With GGA-PBEsol, we obtain for SrPd4O8 in R-3m a cell volume (hexagonal axes, Z = 3) of 578.4 Å³ and a volume per atom of 14.83 Å³.
With r²SCAN, we obtain for Ti2Ru3RhAl2 in I-4m2 a cell volume (16 atoms) of 221.1 Å³.
With PET-OMAD-S (machine-learned potential), we obtain for Hf3CN2 in P6_322, no. 182 a cell volume of 140.2 Å³ and a number of formula units Z of 2.
Calculations on SnHfSiO6 in P2, no. 3 with PET-OMAD-S (machine-learned potential) yield a cell volume of 179.3 Å³, a number of formula units Z of 1 and a volume per atom of 19.92 Å³.
With r²SCAN, we obtain for LiNbOsSn in F-43m a cell volume (Z = 4) of 253.5 Å³ and a volume per atom of 15.85 Å³.
Calculations on Cu5Au4 in P-1, no. 2 with r²SCAN yield a cell volume of 129.2 Å³, a number of atoms in the cell of 9 and a volume per atom of 14.35 Å³.
Calculations on KFeTeO6 in P312, no. 149 with r²SCAN+U yield a cell volume of 132.6 Å³ and a number of atoms in the cell of 9.
With r²SCAN+rVV10, we obtain for Cs8AuCl3 in C2/m, no. 12 a cell volume (24 atoms) of 1515 Å³.
With r²SCAN, we obtain for BaCuAlSi2 in I-4m2, no. 119 a cell volume of 198.5 Å³ and a number of formula units Z of 2.
With AM05, we obtain for ScY2LuO6 in P3m1, no. 156 a cell volume (Z = 1) of 125.5 Å³ and a volume per atom of 12.55 Å³.
Calculations on Gd12Ta3SbO28 in C2/m, no. 12 with r²SCAN yield a cell volume of 1198 Å³, a number of formula units Z of 2 and a volume per atom of 13.61 Å³.
Calculations on AlIn2GaN4 in I-4, no. 82 with GGA-PBEsol yield a cell volume of 207.8 Å³ and a number of formula units Z of 2.
With r²SCAN, we obtain for LaNi5Ge2 in Immm, no. 71 a cell volume of 233.9 Å³ and a number of formula units Z of 2.
With r²SCAN, we obtain for Lu2(CN2)3 in R-3c, no. 167 a cell volume (hexagonal axes, Z = 6) of 1003 Å³ and a volume per atom of 15.19 Å³.
With r²SCAN+rVV10, we obtain for CoCl in Fm-3m, no. 225 a cell volume (Z = 4) of 122.8 Å³.
Calculations on WOs2 in C2/m, no. 12 with r²SCAN yield a cell volume of 351.1 Å³ and a number of formula units Z of 8.